Simulation summary

Crystal; Symmetry; Method; Modulus of rigidity [GPa]; Modulus of elasticity [GPa]
K3SbS4; Cmc21; r2SCAN+rVV10; 5; 14